Computed values

r2SCAN+U run on ZnCr(BO3)2 (R-3) finished: ab-plane hole mass = 3.0 m_e, hole effective mass along c = 4.5 m_e